{"compound": "Au4 Ba3 Sr3", "space_group": "Amm2, No. 38", "method": "r²SCAN", "remark": "metallic, and in good metals electrons carry most of the heat", "ratio of bulk modulus to shear modulus": 2.49, "speed of longitudinal sound waves [km s⁻¹]": 2.53, "transverse speed of sound [km s⁻¹]": 1.29, "vm [km s⁻¹]": 1.45, "θD [K]": 132, "minimum lattice thermal conductivity [W/(m·K)]": 0.27}
{"compound": "In1 S4 Ta2", "space_group": "Imm2, No. 44", "method": "r²SCAN", "remark": "metallic, and in good metals electrons carry most of the heat", "ratio of bulk modulus to shear modulus": 1.82, "speed of longitudinal sound waves [km s⁻¹]": 3.81, "transverse speed of sound [km s⁻¹]": 2.15, "vm [km s⁻¹]": 2.39, "θD [K]": 253, "minimum lattice thermal conductivity [W/(m·K)]": 0.57}
{"compound": "Mn1 Ni1 P2 Y1", "space_group": "I-4m2, No. 119", "method": "r²SCAN", "remark": "metallic, and in good metals electrons carry most of the heat", "ratio of bulk modulus to shear modulus": 1.69, "speed of longitudinal sound waves [km s⁻¹]": 5.72, "transverse speed of sound [km s⁻¹]": 3.29, "vm [km s⁻¹]": 3.66, "θD [K]": 443, "minimum lattice thermal conductivity [W/(m·K)]": 1.1}
{"compound": "natisite-type Li2TiGeO5", "method": "r²SCAN", "ratio of bulk modulus to shear modulus": 1.82, "speed of longitudinal sound waves [km s⁻¹]": 6.97, "transverse speed of sound [km s⁻¹]": 3.92, "vm [km s⁻¹]": 4.36, "θD [K]": 589, "minimum lattice thermal conductivity [W/(m·K)]": 1.7}
{"compound": "antiferroelectric orthorhombic PbHfO3", "method": "r²SCAN", "ratio of bulk modulus to shear modulus": 1.71, "speed of longitudinal sound waves [km s⁻¹]": 4.85, "transverse speed of sound [km s⁻¹]": 2.78, "vm [km s⁻¹]": 3.09, "θD [K]": 380, "minimum lattice thermal conductivity [W/(m·K)]": 0.99}
{"compound": "Au1 Pr1 Sn1", "space_group": "P6_3mc, No. 186", "method": "r²SCAN", "remark": "metallic, and in good metals electrons carry most of the heat", "ratio of bulk modulus to shear modulus": 1.91, "speed of longitudinal sound waves [km s⁻¹]": 3.70, "transverse speed of sound [km s⁻¹]": 2.05, "vm [km s⁻¹]": 2.29, "θD [K]": 231, "minimum lattice thermal conductivity [W/(m·K)]": 0.50}
{"compound": "Nb2Ru3Ir3", "space_group": "Pmmm", "method": "r²SCAN", "remark": "metallic, and in good metals electrons carry most of the heat", "ratio of bulk modulus to shear modulus": 1.89, "speed of longitudinal sound waves [km s⁻¹]": 5.95, "transverse speed of sound [km s⁻¹]": 3.31, "vm [km s⁻¹]": 3.69, "θD [K]": 449, "minimum lattice thermal conductivity [W/(m·K)]": 1.2}
{"compound": "vacancy-ordered double perovskite Cs2TeI6", "method": "r2SCAN+rVV10", "ratio of bulk modulus to shear modulus": 1.90, "speed of longitudinal sound waves [km s⁻¹]": 2.23, "transverse speed of sound [km s⁻¹]": 1.24, "vm [km s⁻¹]": 1.38, "θD [K]": 116, "minimum lattice thermal conductivity [W/(m·K)]": 0.21}
{"compound": "S1 Se1 Ta1", "space_group": "R3m, No. 160", "method": "r2SCAN+rVV10", "remark": "metallic, and in good metals electrons carry most of the heat", "ratio of bulk modulus to shear modulus": 1.69, "speed of longitudinal sound waves [km s⁻¹]": 3.41, "transverse speed of sound [km s⁻¹]": 1.97, "vm [km s⁻¹]": 2.18, "θD [K]": 235, "minimum lattice thermal conductivity [W/(m·K)]": 0.54}
{"compound": "Mn1 O4 Te1", "space_group": "P2/c, No. 13", "method": "r2SCAN+U", "ratio of bulk modulus to shear modulus": 2.18, "speed of longitudinal sound waves [km s⁻¹]": 6.24, "transverse speed of sound [km s⁻¹]": 3.33, "vm [km s⁻¹]": 3.72, "θD [K]": 486, "minimum lattice thermal conductivity [W/(m·K)]": 1.4}
{"compound": "Cr1 S6 V2", "space_group": "P2/c, No. 13", "method": "r2SCAN+rVV10", "ratio of bulk modulus to shear modulus": 1.64, "speed of longitudinal sound waves [km s⁻¹]": 4.32, "transverse speed of sound [km s⁻¹]": 2.51, "vm [km s⁻¹]": 2.78, "θD [K]": 315, "minimum lattice thermal conductivity [W/(m·K)]": 0.75}
{"compound": "Cr1 Mn4 Ta5", "space_group": "P4/mmm, No. 123", "method": "r²SCAN", "remark": "metallic, and in good metals electrons carry most of the heat", "ratio of bulk modulus to shear modulus": 2.01, "speed of longitudinal sound waves [km s⁻¹]": 5.42, "transverse speed of sound [km s⁻¹]": 2.97, "vm [km s⁻¹]": 3.31, "θD [K]": 406, "minimum lattice thermal conductivity [W/(m·K)]": 1.1}